Calculated properties

crystal & method & interface energy [J/m²] \\
\hline
RhIn contact on AlN(000$\bar{1}$) & r2SCAN meta-GGA & 2.15 \\
PtCoO$_{2}$ contact on Ga$_{2}$AsSb(001) & r2SCAN meta-GGA & -1.88 \\
RhO$_{2}$ contact on c-BN(110) & r2SCAN meta-GGA & -1.08 \\
PdSb2 on 6H-SiC(0001) & r2SCAN meta-GGA & 1.89 \\
Ta2B on β-Ga2O3(-201) & r2SCAN meta-GGA & -0.16 \\
Ti$_{3}$Ga contact on SiGe(100) & r2SCAN meta-GGA & -0.03 \\
TiN contact on Si(110) & r2SCAN meta-GGA & 1.94 \\
V$_{3}$Si contact on AlN(000$\bar{1}$) & r2SCAN meta-GGA & 1.87 \\
Be$_{4}$B contact on AlGaN$_{2}$(10$\bar{1}$0) & r2SCAN meta-GGA & 0.62 \\
VIr$_{3}$ contact on β-Ga$_{2}$O$_{3}$(100) & r2SCAN meta-GGA & 2.74 \\
TiB$_{2}$ contact on Si(100) & r2SCAN meta-GGA & 2.52 \\
BeCu contact on β-Ga$_{2}$O$_{3}$(001) & r2SCAN meta-GGA & -0.80 \\
YZn on GaN(0001) & r2SCAN meta-GGA & -0.22 \\
CaSi$_{2}$ contact on GaN(0001) & r2SCAN meta-GGA & 1.25 \\
Nb$_{3}$Ge contact on diamond(111) & r2SCAN meta-GGA & 3.27 \\
ZrSi on 3C-SiC(001) & r2SCAN meta-GGA & 2.31 \\
NbGe$_{2}$ contact on GaAs(100) & r2SCAN meta-GGA & 1.14 \\
ZrCr2 on c-BN(001) & r2SCAN meta-GGA & 3.23 \\
Ti$_{2}$AlC contact on ZnO(10$\bar{1}$0) & r2SCAN meta-GGA & -3.11 \\
IrSn$_{2}$ contact on Si(110) & r2SCAN meta-GGA & 0.67 \\
TiTe on Si(111) & r2SCAN meta-GGA & 0.46 \\
NbIr$_{3}$ contact on InGaAs$_{2}$(001) & r2SCAN meta-GGA & 1.32 \\
PdSi contact on Ge(100) & r2SCAN meta-GGA & 0.661 \\
Cr contact on ZnSe(110) & r2SCAN meta-GGA & 1.57 \\
α-FeSi2 on GaN(000-1) & r2SCAN meta-GGA & 1.07 \\
V$_{3}$Si contact on ZnS(001) & r2SCAN meta-GGA & 0.98 \\
RhGe contact on InAs(110) & r2SCAN meta-GGA & 0.66 \\
Be$_{4}$B contact on c-BN(110) & r2SCAN meta-GGA & 3.51 \\
Be contact on InGaP$_{2}$(110) & r2SCAN meta-GGA & 1.60 \\
RhGe contact on SiGe(110) & r2SCAN meta-GGA & 0.80 \\
Hf contact on InGaAs$_{2}$(110) & r2SCAN meta-GGA & -0.851 \\
TiSi on Si(001), with segregated Ga & r2SCAN meta-GGA & 1.50 \\